Simulation summary

Within r2SCAN+U, AgCoScF6 [#163] is found to have a unit cell volume of 258.7 Å³ and a number of formula units Z of 2.

SnMgO2 [#129] was studied in PBE+D3(BJ), where its unit cell volume (Z = 2) equals 115.6 Å³.

Within rev-vdW-DF2, Zr2Si3C3Sn2 [#156] is found to have a unit cell volume of 165.1 Å³ and a number of formula units Z of 1.

Within optB88-vdW, CGe2Si5 [#25] is found to have a unit cell volume of 150.1 Å³ and a number of formula units Z of 1.

Within rev-vdW-DF2, Ba4Te3SeS4 [#8] is found to have a unit cell volume (24 atoms) of 777.1 Å³ and a volume per atom of 32.38 Å³.

BiTi2SbO6 [#8] was studied in vdW-DF, where its unit cell volume equals 286.1 Å³, its number of atoms in the cell equals 20 and its volume per atom equals 14.31 Å³.

Within r2SCAN meta-GGA, KNaTc2O6 [#123] is found to have a unit cell volume of 114.8 Å³, a number of atoms in the cell of 10 and a volume per atom of 11.48 Å³.

Within PBE0, Pb3CdSTe3 [#160] is found to have a unit cell volume (hexagonal axes) of 737.6 Å³ and a number of atoms in the cell of 24.

Within DFT (PBEsol), LaNi2Ga [#194] is found to have a unit cell volume (Z = 2) of 141.6 Å³.

Ta2Ag [#69] was studied in PET-OMAD-S (machine-learned potential), where its unit cell volume (12 atoms) equals 206.5 Å³.

Within DFT (PBEsol), bismuth-V is found to have a unit cell volume of 60.36 Å³ and a number of atoms in the cell of 2.

Within DFT (PBEsol), MgS2 [R-3m] is found to have a unit cell volume (hexagonal axes, Z = 3) of 182.2 Å³.

Pb3Sc4O12 [P-1] was studied in r2SCAN meta-GGA, where its unit cell volume equals 236.9 Å³, its number of formula units Z equals 1 and its volume per atom equals 12.47 Å³.

Within PBE+U, Na2Fe3O5 [#164] is found to have a unit cell volume (Z = 2) of 225.4 Å³.

Within r2SCAN meta-GGA, La3CuAg2 [#65] is found to have a unit cell volume (Z = 2) of 318.0 Å³.

Within DFT (PBEsol), LaScO [P4/nmm] is found to have a unit cell volume of 147.1 Å³ and a number of formula units Z of 2.

Within r2SCAN+rVV10, Bi2Sc2Hf3S12 [R3] is found to have a unit cell volume (hexagonal axes) of 1300 Å³, a number of formula units Z of 3 and a volume per atom of 22.80 Å³.

galena (lead sulfide) was studied in DFT-LDA, where its unit cell volume (8 atoms) equals 196.0 Å³.

Within DFT (PBE), Tb4Fe13B4 [#65] is found to have a unit cell volume (Z = 2) of 595.6 Å³ and a volume per atom of 14.18 Å³.

Li2PbSn [#139] was studied in r2SCAN meta-GGA, where its unit cell volume equals 174.6 Å³ and its number of formula units Z equals 2.

ZrAuAl [#62] was studied in DFT (PBEsol), where its unit cell volume equals 217.3 Å³ and its number of atoms in the cell equals 12.

YGaS2H2 [#25] was studied in DFT (PBEsol), where its unit cell volume (6 atoms) equals 82.02 Å³.

Within rev-vdW-DF2, BiSb3Se5S [Pm] is found to have a unit cell volume of 542.1 Å³, a number of atoms in the cell of 20 and a volume per atom of 27.10 Å³.

boron monoselenide (BSe) [#166] was studied in r2SCAN+D4, where its unit cell volume (hexagonal axes) equals 195.2 Å³, its number of atoms in the cell equals 12 and its volume per atom equals 16.26 Å³.